formula; space group; case; functional; remark; result; experiment
B0.59La0.23Ti0.18O1.59 glass; -; -; r²SCAN with HSE06's shift; a learned potential made the glass; "calculated optical band gap E_g from the Tauc plot 4.503 eV; RI at 633 nm 1.879"; -
TaSrP2O8; C2/m; +2% (001) biaxial strain, out-of-plane dimension fixed; PBEsol; -; "mean nearest-neighbour distance 1.667 angstrom; shortest P–neighbor distance in the first coordination shell 1.511 angstrom; largest P–ligand distance in the first coordination shell 1.572 angstrom"; -
ordered La3AsSe1.5S0.5; C2; -; r2SCAN; -; "crystallographic density D_x 6.098 g/cm3; mean nearest-neighbour distance 3.016 angstrom; lattice constant a 7.472 angstrom; unit-cell edge length b 12.94 angstrom; c 7.476 angstrom; β angle of the conventional unit cell 109.4 deg"; -
Mg2HgTe3; Cc; electrons; HSE06+SOC; -; "highest power factor normalised by the relaxation time at 300 K 2.4 ×10¹⁰ W/(m K² s); highest power factor normalised by the relaxation time at 600 K 9.1 ×10¹⁰ W/(m K² s); highest power factor normalised by the relaxation time at 900 K 19 ×10¹⁰ W/(m K² s)"; -
La3InSe6; Cmc21; -; r²SCAN+rVV10; -; "elastic constant C44 18.3 GPa; elastic constant C55 17.7 GPa; elastic constant C66 17.8 GPa"; -
AlCa3Sb3; Pnma; evaluated at temperature T = 300 K; r²SCAN+rVV10; -; "median speed of the phonons responsible for heat conduction along the easiest heat-flow direction 1.6 km s⁻¹; median heat-carrier lifetime in the most thermally conductive direction 12 ps"; -
K on InGaP2(110); -; -; r²SCAN with HSE06 band edges; "this method failed a lab check: a barrier's change between two contacts on one III–V crystal; this method failed a lab check: a barrier's change between two nitrides or other such compounds on Si or Ge"; "electron barrier height 0.85 eV; hole barrier height 0.88 eV"; -
Pmc21 InGaN2(110) [wurtzite (10-10)] on Pnma Ca2GeO4(100); -; -; r²SCAN+rVV10; -; "work of separation 1.92 J/m²; shortest nearest-neighbor distance across the interface 2.05 angstrom; interface dipole potential step ΔV 2.41 eV"; -
PbBaSr2S4; P2/m; -; GLLB-SC; -; harmonic average of the effective mass of holes over crystal directions 0.910 m_e; -
TiLu2O5; Pnma; (101) facet, top layer O, then Ti, Lu, O, 2 O, O, O, Ti, Lu, LuO and O, from the bulk band edges; r2SCAN; -; E_vac − E_CBM 2.88 eV; -
Mg2Co3CrS8; R-3m; -; r2SCAN; -; magnetic moment per atom 0.00 μ_B/atom; -
galena (PbS); Fm-3m; Sc substituting for Pb, 1 in 27; optB88-vdW; -; "calculated largest spacing between adjacent energy levels near the Fermi level 0.659 eV; calculated energy gap between occupied and unoccupied states 0.000 eV"; undoped PbS (Fm-3m): band gap 0.41 eV (direct)
NbTaC; P3m1; spin-orbit: if heavy; the Boltzmann equation for a metal (on r²SCAN's electron-phonon coupling, with PBEsol's spin-orbit correction); -; "r2SCAN electron-phonon resistivity at 300 K, SOC-corrected where applicable 24.00 micro-ohm cm; r2SCAN electron-phonon resistivity at 300 K in the lowest-resistivity direction, including any SOC correction 20.48 micro-ohm cm; ρ_max/ρ_min over directions (r2SCAN, SOC-corrected where applicable) 1.28; electron mean free path λ at 300 K (r2SCAN, with any SOC correction) 14.2 nm; Drude transport lifetime τ_tr at T = 300 K 24.5 fs; r2SCAN resistivity of a square wire of width 8 nm at 300 K, including any spin-orbit correction 52.4 micro-ohm cm"; -
Ba3LaInO6; R-3c; (11-20) surface, ending in 2 Ba over 2 O, from the bulk band edges; r2SCAN; -; E_vac − E_CBM 0.14 eV; -
Nb2IrTe6; C2/m; -; r²SCAN+rVV10; -; "Ir 5d PDOS at E_F (states/eV/Ir atom) 0.47; Nb 4d PDOS at E_F (states/eV/Nb atom) 0.80; Te 5s PDOS at E_F (states/eV/Te atom) 0.016; Te 5p PDOS at E_F (states/eV/Te atom) 0.34"; -
amorphous As31Ge16Se53; -; -; r²SCAN+rVV10; "a learned potential made the glass; this method failed its lab check; its conductivities tend to be low"; "κ_AF(100 K) 0.131 W/(m K); κ_AF(150 K) 0.140 W/(m K); κ_AF(200 K) 0.144 W/(m K); κ_AF(250 K) 0.145 W/(m K); κ_AF(400 K) 0.148 W/(m K); κ_AF(500 K) 0.148 W/(m K)"; -
AlAgY2; Fm-3m; -; r2SCAN; -; "reflectance at a wavelength of 450 nm 46 %; reflectance at a wavelength of 550 nm 46 %; reflectance at a wavelength of 633 nm 51 %; reflectance at a wavelength of 650 nm 52 %"; -
In2MgGeN4; I-42m; biaxially strained by -1.5% in the (100) plane; r2SCAN; -; "total energy per atom referenced to zero strain 3.778 meV atom⁻¹; mean in-plane normal stress in the tension-positive convention -3.024 GPa"; -
CrRb3F6; Fm-3m; -; r²SCAN+U; has imaginary modes; "minimum phonon frequency (negative if imaginary) -75 cm-1; highest phonon frequency ω_max 592 cm-1; highest longitudinal-optic mode frequency at the Brillouin zone centre 590 cm-1"; -
SnAl2Cu13S16; I-42m; -; r²SCAN, from the optical spectrum; -; ω_p,intra 2.68 eV; -
CrAlP2O2N4; Pmc21; (010) facet; r2SCAN; -; VBM depth below vacuum 7.48 eV; -
BaTiIrO6; P312; at 300 K; r2SCAN; -; "κ_L ∥ a (within one 100 nm grain) 3.1 W/(m K); b-axis κ_ph within one 100 nm crystallite 3.1 W/(m K); phonon thermal conductivity in the c direction inside one 100 nm grain 1.6 W/(m K)"; -
hafnon (HfSiO4); -; Cl_i, in the growth environment that most promotes this defect; r²SCAN with HSE06 band edges; -; ΔH_f (E_F = E_VBM + E_g/2) 6.52 eV; -
Ba4IrAuBr2; P2/m; -; r²SCAN+rVV10; -; "interband ε_2 at 3 eV 6.2; interband ε_2 at 5 eV 4.4"; -